Simulation summary

When monoclinic Sr₂NiSb₂ (C2/m) is calculated with r2SCAN+rVV10, the reflectivity at 450 nm is 31 %, the reflectivity at 550 nm is 41 %, the reflectivity at 633 nm is 42 % and the reflectivity at 650 nm is 42 %.
When amorphous Zr63W37 is calculated with r2SCAN (remark: a learned potential made the glass), the dens. is 10.107 g cm⁻³, the average coordination number is 12.503, the average bond length d_avg is 3.095 Å and the ΔE_form is 0.208 eV atom⁻¹.
When monoclinic Sc₆O₅N (C2/m) is calculated with r2SCAN, the CIELAB lightness L* is 94, the a* (CIELAB colour) is -1, the b* coordinate in CIELAB colour space is 8 and the chroma (C*_ab) is 8.
We ran r2SCAN+rVV10 on CaCd₂As₂ (10-11) [P-3m1]/KDyS₂ (10-14) [R-3m] and found that its ideal work of separation is 0.71 J/m2, its minimum distance across the interface d_min is 2.59 Å and its dipole potential step across the interface is 0.63 eV.
When rhombohedral In₂S₃ (R-3m) is calculated with r2SCAN+rVV10, the net magnetization is 0.00 μ_B/atom.
When orthorhombic HfTaMo (Imma) is calculated with r2SCAN, the hafnium electric field gradient (V_zz) is 3.45 ×10²¹ V/m², the η_Q(Hf) is 0.28, the absolute value of the nuclear quadrupole coupling constant of hafnium is 281 MHz, the highest-frequency Hf NQR line is 59.7 MHz, the tantalum electric field gradient (V_zz) is -4.42 ×10²¹ V/m² and the η_Q(Ta) is 0.35.
We ran r2SCAN shifted to the HSE06 gap on hexagonal LiBaPO₄ (P6₃) and found that its direct absorption onset at α = 1 μm⁻¹ is 7.24 eV, its calculated onset–gap separation (E_onset − E_gap) is 0.78 eV, its direct absorption onset at α = 10 μm⁻¹ is 7.75 eV, its absorption coefficient at 589 nm from direct transitions is 0.00 per μm and its η_max of an ideal 0.5 μm thick solar cell (direct transitions only) is 0.0 %.
When orthorhombic Mg₃Ta₂O₈ (Cmce) is calculated with r2SCAN, the tantalum electric field gradient (V_zz) is -9.72 ×10²¹ V/m², the η_Q(Ta) is 0.12, the absolute value of the nuclear quadrupole coupling constant of tantalum is 745 MHz and the highest-frequency Ta NQR line is 159 MHz.
When BaIr2Ni (R3m) is calculated with PBEsol, the formation energy per atom is -0.08 eV atom⁻¹.
When monoclinic SrLaMgRuO₆ (P2₁) is calculated with derived from displacements and Berry phases for the dielectric response (r2SCAN), the ω_min of the polar optical modes is 78 cm^-1.
When BiScSe3 (Pnma) is calculated with an optimally tuned hybrid (PBE-based), the optimally tuned short-range exact-exchange fraction is 31.2 % and the Wannier spread Ω of the orbital used for tuning is 2.58 Å².
We ran r2SCAN on tetragonal NbV₄Ni₄P₄ (I4/m) and found that its niobium electric field gradient (V_zz) is -0.64 ×10²¹ V/m², its η_Q(Nb) is 0.09, its absolute value of the nuclear quadrupole coupling constant of niobium is 4.95 MHz, its highest-frequency Nb NQR line is 0.825 MHz, its vanadium electric field gradient (V_zz) is -1.87 ×10²¹ V/m² and its η_Q(V) is 0.05.
When FeRhIr (I4mm) is calculated with r2SCAN, the optical absorption per unit volume of a small spherical particle in water between 400 and 700 nm is 7.8 μm²/μm³ and the optical absorption per unit volume of a small spherical particle in water between 700 and 1350 nm is 2.1 μm²/μm³.
We ran r2SCAN on orthorhombic Co₅Al₆ (Immm) (remark: metallic, and in good metals electrons carry most of the heat) and found that its B/G is 1.36, its longitudinal speed of sound is 7.29 km/s, its transverse acoustic velocity is 4.44 km/s, its average speed of sound is 4.91 km/s, its Debye temperature θ_D is 635 K and its glass limit of κ_lat is 1.7 W m⁻¹ K⁻¹.
When orthorhombic MoWTiHf₂N₅ (Imm2) is calculated with PBEsol, the crystallographic density D_x is 12.02 g cm⁻³, the avg. NN distance r_NN is 2.150 Å, the a-axis length is 3.084 Å, the b-axis length is 4.324 Å, the c lattice constant is 15.64 Å and the mean bond length between the Mo site and its 6 nearest neighbours is 2.168 Å.
We ran r2SCAN+rVV10 and PBEsol+U on monoclinic ZnMnGa₄Se₈ (C2) and found that its peak electromechanical coupling k² of the shear thickness mode is 0.3 %, its max. e31,f (clamped film) is 0.11 C/m² and its highest piezoelectric harvester figure of merit is 0.12 GPa.